Compound & System & Functional & Remark & Result & measured \\
\hline
YNi contact on 6H-SiC(0001) & - & r²SCAN with HSE06 band edges & this method failed its lab check & n-type Schottky barrier height 0.92 eV; p-type Schottky barrier height 1.99 eV & - \\
Zr$_2$Si contact on Si(100), with Al segregation & - & r²SCAN with HSE06 band edges & this method failed its lab check & n-type Schottky barrier height 0.39 eV; p-type Schottky barrier height 0.73 eV & - \\
Pm$\bar{3}$m VTc(111) on a P4/mmm TlAlF$_4$(001) substrate & - & r²SCAN+rVV10 with HSE06 band edges & this method failed a lab check: a barrier's change between two metals on one substrate & n-type Schottky barrier height 1.24 eV; p-type Schottky barrier height 4.03 eV & - \\
Nb contact on Ga$_2$AsSb(110) & - & r²SCAN with HSE06 band edges & this method failed a lab check: a barrier's change between two contacts on one III–V crystal; this method failed a lab check: a barrier's change between two nitrides or other such compounds on Si or Ge & n-type Schottky barrier height 0.09 eV; p-type Schottky barrier height 0.32 eV & - \\
ScZn on AlN(000-1) & - & r²SCAN with HSE06 band edges & this method failed its lab check & n-type Schottky barrier height 1.65 eV; p-type Schottky barrier height 3.96 eV & - \\
I4/mmm TiAl$_3$(001) on a F$\bar{4}$3m ZnTe(100) substrate & - & r²SCAN+rVV10 with HSE06 band edges & this method failed a lab check: a barrier's change between two metals on one substrate & n-type Schottky barrier height 1.62 eV; p-type Schottky barrier height 0.42 eV & - \\
PtSi contact on Si(110), with Sn segregation & - & r²SCAN with HSE06 band edges & this method failed its lab check & n-type Schottky barrier height 0.71 eV; p-type Schottky barrier height 0.41 eV & - \\
Zn(0001) on wolframite-structured MgWO$_4$($\bar{1}$11) & - & r²SCAN+rVV10 with HSE06 band edges & - & n-type Schottky barrier height 0.46 eV & - \\
P4/mmm CoPt(101) on C2/c CaAl4O7(100) & - & r²SCAN+rVV10 with HSE06 band edges & this method failed a lab check: a barrier's change between two metals on one substrate & n-type Schottky barrier height 2.46 eV; p-type Schottky barrier height 3.42 eV & - \\
I4/mmm ZrAl$_3$(001) on a F$\bar{4}$3m CdS(110) substrate & - & r²SCAN+rVV10 with HSE06 band edges & this method failed a lab check: a barrier's change between two metals on one substrate & n-type Schottky barrier height -0.0376 eV; p-type Schottky barrier height 2.15 eV & - \\
single-layer MoTe$_2$ in contact with Pb(110) & - & r²SCAN+rVV10 with HSE06 band edges & this method failed a lab check: a barrier's change between two contacts, against spectra & n-type Schottky barrier height 0.409 eV; p-type Schottky barrier height 0.967 eV & - \\
Fm$\bar{3}$m Pt(111) on a Fm$\bar{3}$m HfO$_2$(111) substrate & - & r²SCAN+rVV10 with HSE06 band edges & this method failed a lab check: a barrier's change between two metals on one substrate & n-type Schottky barrier height 2.81 eV; p-type Schottky barrier height 2.62 eV & Pt on HfO2: Schottky barrier for electrons = 3.3 eV (film, from band gap minus valence band offset, XPS), Schottky barrier for holes = 2.8 eV (film, valence band top relative to Pt Fermi level, XPS) \\
C2/c Pd$_5$B$_2$(100) on a C2/c Nb$_2$O$_5$(100) substrate & - & r²SCAN+rVV10 with HSE06 band edges & this method failed a lab check: a barrier's change between two metals on one substrate & n-type Schottky barrier height 0.28 eV; p-type Schottky barrier height 3.83 eV & - \\
Pnma ZrGe(110) on a P$\bar{4}$m2 InGaSb$_2$(100) [zincblende (110)] substrate & - & r²SCAN+rVV10 with HSE06 band edges & this method failed a lab check: a barrier's change between two metals on one substrate & n-type Schottky barrier height 0.03 eV; p-type Schottky barrier height 0.08 eV & - \\
Tb contact on InAlAs$_2$(001) & - & r²SCAN with HSE06 band edges & this method failed a lab check: a barrier's change between two contacts on one III–V crystal; this method failed a lab check: a barrier's change between two nitrides or other such compounds on Si or Ge; 4f levels left out & n-type Schottky barrier height 0.05 eV; p-type Schottky barrier height 1.31 eV & - \\
NiAl(110) on A-type sesquioxide-structured La$_2$O$_3$(0001) & - & r²SCAN+rVV10 with HSE06 band edges & - & n-type Schottky barrier height 1.87 eV & - \\
TiSi$_2$ contact on 3C-SiC(110) & - & r²SCAN with HSE06 band edges & this method failed its lab check & n-type Schottky barrier height 0.54 eV; p-type Schottky barrier height 1.68 eV & - \\
single-layer BiOI in contact with TiC(100) & - & r²SCAN+rVV10 with HSE06 band edges & this method failed a lab check: a barrier's change between two contacts, against spectra & n-type Schottky barrier height -0.175 eV; p-type Schottky barrier height 2.23 eV & - \\
single-layer WSi$_2$N$_4$ in contact with PtTe$_2$ & - & r²SCAN+rVV10 with HSE06 band edges & this method failed a lab check: a barrier's change between two contacts, against spectra & n-type Schottky barrier height 1.376 eV; p-type Schottky barrier height 1.318 eV & - \\
P-3m1 ZrTe2(0001) on P4mm PbTiO3(100) & - & r²SCAN+rVV10 with HSE06 band edges & this method failed a lab check: a barrier's change between two metals on one substrate & n-type Schottky barrier height 1.79 eV; p-type Schottky barrier height 1.06 eV & - \\
interfacial tin impurity on silicon lattice sites, WSi$_2$(110) on Si(001) & 1.12×10¹⁴ cm⁻² & HSE06 & an idealized interface; the same calculation in r2SCAN failed its lab check & n-type SBH 0.79 eV; hole barrier height 0.36 eV & - \\
P-62m TaN(10-11) on Cmce BaSiN2(010) & - & r²SCAN+rVV10 with HSE06 band edges & this method failed a lab check: a barrier's change between two metals on one substrate & n-type Schottky barrier height 3.66 eV; p-type Schottky barrier height 0.48 eV & - \\
monolayer WSi2N4 on Al(111) & - & r²SCAN+rVV10 with HSE06 band edges & this method failed a lab check: a barrier's change between two contacts, against spectra & n-type Schottky barrier height 0.800 eV; p-type Schottky barrier height 1.89 eV & - \\
P6$_3$/mmc AuSn(10$\bar{1}$0) on an I$\bar{4}$ InPS$_4$(100) substrate & - & r²SCAN+rVV10 with HSE06 band edges & this method failed a lab check: a barrier's change between two metals on one substrate & n-type Schottky barrier height 1.70 eV; p-type Schottky barrier height 1.76 eV & - \\
LuSi contact on Si(100), with La segregation & - & r²SCAN with HSE06 band edges & this method failed its lab check & n-type Schottky barrier height 0.26 eV; p-type Schottky barrier height 0.86 eV & - \\
amorphous Hf0.8Ti0.2O2 on 4H-SiC & - & r²SCAN with hybrid band edges & a learned potential made the glass; this method failed a lab check: barrier for electrons & electron barrier height 0.417 eV & - \\
P-6m2 NbN(10-10) on Fm-3m KH(100), fit 2 & - & r²SCAN+rVV10 with HSE06 band edges & this method failed a lab check: a barrier's change between two metals on one substrate & n-type Schottky barrier height 3.93 eV; p-type Schottky barrier height 0.572 eV & - \\
Pd(001) on rock salt-structured MgO(110) & - & r²SCAN+rVV10 with HSE06 band edges & - & n-type Schottky barrier height 3.62 eV & - \\
Pt(111) on baryte-structured BaSO$_4$(100) & - & r²SCAN+rVV10 with HSE06 band edges & - & n-type Schottky barrier height 4.31 eV & - \\
WIr contact on Ge(111) & - & r²SCAN with HSE06 band edges & this method failed its lab check & n-type Schottky barrier height 0.62 eV; p-type Schottky barrier height 0.03 eV & - \\
Pm$\bar{3}$m LaZn(100) on a P4/nmm NdSF(001) substrate & - & r²SCAN+rVV10 with HSE06 band edges & this method failed a lab check: a barrier's change between two metals on one substrate; 4f levels left out & n-type Schottky barrier height -0.39 eV; p-type Schottky barrier height 2.45 eV & - \\
single-layer SnS$_2$ in contact with Mg(0001) & - & r²SCAN+rVV10 with HSE06 band edges & the sheet didn't stay whole; this method failed a lab check: a barrier's change between two contacts, against spectra & n-type Schottky barrier height -0.516 eV; p-type Schottky barrier height 2.98 eV & - \\